Computed values

InRbSe2 in I4/mcm, no. 140 was studied in r²SCAN, where its electronic permittivity by r2SCAN equals 5.15.
kesterite-type ZnAg2GeSe4 was studied in r²SCAN, where its electronic permittivity by r2SCAN equals 8.40.
Within r²SCAN, Cd2B2O5 in P-1, no. 2 is found to have an electronic permittivity by r2SCAN of 3.23.
Li2CN2 in R-3m was studied in r²SCAN, where its electronic permittivity by r2SCAN equals 2.81.